Computed values

Zr3Se2SH3Cl3 (Cm, #8) by r2SCAN+D3(BJ) → computed band gap 2.23 eV